Computed values

With DFT (r2SCAN), we obtain for a Ga–vacancy defect pair (GaSi–VSi) in 4H-CSi (P6_3mc) (remark: Ga_Si–v_Si can rearrange into a lower defect) a (-2/-3) level relative to the valence band maximum of 2.29 eV.
With DFT (r2SCAN), we obtain for Y2TeO6 (P212121) (at 300 K) an ω at 50% κph accumulation of 59 cm^-1 and an ω at 90% κph accumulation of 117 cm^-1.
With hybrid DFT (HSE06), we obtain for orthorhombic CuMoNbTe4 (Pbcm) a calculated Eg^dir of 0.96 eV, a calculated density of 7.51 g/cm³ and an energy relative to the most stable decomposition products of 45 meV atom⁻¹.
With HISS, we obtain for hexagonal P2Zr (P6/mmm) a density of states N(E) averaged over approximately EF ± 0.2 eV of 0.444 states/eV per atom and an average band velocity magnitude at EF of 9.359 10⁵ m/s.
With DFT (r2SCAN), we obtain for the Ru 3d photoelectron line of tetragonal Hf5Ru4Zr (P4/mmm) (reference: ruthenium, in space group 194) a binding energy with respect to EF of 279.85 eV, a ΔBE of -0.15 eV, an initial-state CLS of -0.44 eV and a final-state contribution to the CLS of 0.29 eV.
Calculations on monoclinic Al2Pd8Zr (C2/m) with DFT (r2SCAN) yield a lightness (L*) of 78, a CIELAB a* of 2, a b* of -1 and a CIELAB chroma C* of 2.
With hybrid DFT (HSE06), we obtain for C15H13NO5 (P1) a calculated band gap of 3.22 eV.
Calculations on hexagonal AsSc2Se (P6_3/mmc) with DFT (r2SCAN) yield a minimum scandium–arsenic bond distance d_min of 2.67 Å and a minimum scandium–selenium bond distance d_min of 2.82 Å.
With DFT (r2SCAN), we obtain for tetragonal Ce5LiS8 (I-4) an electron effective mass mn* (density of states) of 12 m_0, an effective DOS Nc (T = 300 K) of 9.8e+20 per cm³, an energy separation to the next conduction band of the same spin of 0.00 eV, an absolute energy difference between the majority- and minority-spin conduction band edges of 0.17 eV, an effective hole mass for density of states calculations of 22 m_0 and an effective density of states in the valence band at room temperature of 2.7e+21 per cm³.
With OFR2, we obtain for Sn substituting for Al (site 1 of 6) in RhCu3Al6 (P3m1) (1 in 18) (remark: doubtful: it includes the strain energy of another functional's geometry) a substitution energy of 0.94 eV.
Calculations on an O-on-S substitution (OS) in tetragonal CsDyS4 (P4/nbm) (growth conditions most conducive to defect formation) with r2SCAN+rVV10 with HSE06 band edges (remark: further charges may be stable) yield a formation energy for EF in the middle of the band gap of 1.67 eV.
Calculations on rhombohedral N3OTi5 (R3m) with DFT (r2SCAN) yield a shear modulus of 106 GPa and an elastic modulus of 276 GPa.
With DFT (r2SCAN), we obtain for orthorhombic GdS3Y (Pnma) a mh* along a of 0.75 m_0, an effective hole mass parallel to b of 1.1 m_0 and an effective mass of holes in the c direction of 1.1 m_0.
Calculations on triclinic AtSe (P-1) with r2SCAN+rVV10 yield a calculated density of 5.81 g/cm³ and a formation energy E_f calculated with spin–orbit coupling (SOC) of 0.010 eV atom⁻¹.
With DFT (r2SCAN), we obtain for one nickel and one silicon atom with their lattice sites swapped in δ-Ni2Si (charge: 0) a formation energy of a pair of neighbouring anti-site defects of 2.48 eV.
Calculations on Pb2Sn4Zn2SeS7 (P1) with hybrid DFT (HSE06) yield a calculated lowest direct band-gap energy E_dir of 1.670 eV.
With hybrid DFT (HSE06), we obtain for Nb3SeI3Br3Cl (P3m1) a calculated Eg (1L) of 1.61 eV.
With DFT (r2SCAN), we obtain for the (010) surface of monoclinic Bi2Mo3O12 (P2_1/c) (terminated by O over 5 O) a calculated forbidden gap width at the crystal surface of 2.90 eV.
With r2SCAN+rVV10 shifted to the HSE06 gap, we obtain for monoclinic BrHOSn (C2/m) a refractive index at 589 nm nearly normal to the ab plane of 2.16, a refractive index for 589 nm light polarised parallel to the b-axis of 2.38 and a principal refractive index at 589 nm (6° from a) of 2.67.
Calculations on monoclinic Cl2Ni3O10Se4 (C2/m) with r2SCAN+U yield an average Bader volume of Ni of 9.4 Å³, an average Bader volume of Se of 15.6 Å³, an average Bader volume of Cl of 24.9 Å³ and an average Bader volume of O of 13.8 Å³.
With DFT (r2SCAN), we obtain for the interface between Eu and InGaP2 (001) an interfacial energy of -2.41 J m⁻².
Calculations on orthorhombic Cs2OP2S5 (Imm2) with HSE06+BSE yield a binding energy of the first direct exciton of 1.652 eV and an energy of the lowest optically active exciton of 2.886 eV.
Calculations on tetragonal Ag2BaSe4Si (I-42m) (biaxially strained by +1.5% in the (001) plane, cell otherwise fixed) with PET-OMAD-S (machine-learned potential) yield a lowest zone-center optical phonon frequency (negative if imaginary) of -49.06 cm^-1.
With r2SCAN+U, we obtain for cubic Ba2MnO6U (Fm-3m) a Pugh's ductility index (B/G) of 2.09, a compressional wave velocity of 5.12 km/s, a shear sound velocity of 2.77 km/s, an average acoustic velocity of 3.09 km/s, a Debye temperature TD of 371 K and a minimal lattice thermal conductivity (k_min) of 0.96 W/m·K.
With DFT (r2SCAN), we obtain for orthorhombic InS6Y3 (Pnnm) a shear modulus of 41 GPa and an elastic modulus of 106 GPa.
Calculations on cubic BaF6Zr (Fm-3m) with HSE06+BSE yield a median optical transition energy of 9.822 eV.
With DFT-PBEsol, we obtain for Y6C3Se2S (C2/m) (+1.5% biaxial strain in the (001) plane, other dimensions held) a density of states N(E) averaged over approximately EF ± 0.4 eV of 0.154 states/eV per atom, a strain energy of 6.777 meV atom⁻¹ and a mean in-plane normal stress in the tension-positive convention of 3.688 GPa.
Calculations on rhombohedral B2Ba2Pt7Sr (R-3m) with DFT (r2SCAN) yield an ε2^inter(3 eV) of 11 and an ε2^inter(5 eV) of 6.6.
Calculations on tetragonal B2CuNi2 (P4/mbm) with DFT (r2SCAN) yield a Vzz at the Ni nucleus of -4.08 ×10²¹ V/m², a Ni quadrupolar asymmetry parameter ηQ of 0.29, a magnitude of e²qQ/h at the Ni site of 16.0 MHz, a highest NQR transition frequency for Ni of 8.11 MHz, a Vzz at the Cu nucleus of -0.88 ×10²¹ V/m² and a Cu quadrupolar asymmetry parameter ηQ of 0.00.
With DFT (r2SCAN), we obtain for orthorhombic Ba4In6O13 (Iba2) a minimum indium–oxygen bond distance d_min of 2.04 Å and a minimum barium–oxygen bond distance d_min of 2.65 Å.
Calculations on a neutral missing O atom (VO) in monoclinic Cd5HgO6 (C2/m) (Wyckoff 8j, x = 0.25, y = 0.33, z = 0.75, oxygen-rich growth) with DFT (r2SCAN) yield a formation energy of the unrelaxed defect of 2.49 eV.
Calculations on a missing Si atom (VSi) in andalusite (Al2O5Si) (growth conditions most conducive to defect formation) with r2SCAN with HSE06 band edges (remark: further charges may be stable) yield an E_form at the VBM (q = +2) of 3.79 eV, an E_form at the VBM (q = +1) of 4.91 eV, an E_form at the VBM (q = 0) of 7.01 eV, an E_form at the VBM (q = -1) of 10.00 eV, an E_form at the VBM (q = -2) of 13.50 eV and an E_form at the VBM (q = -3) of 17.52 eV.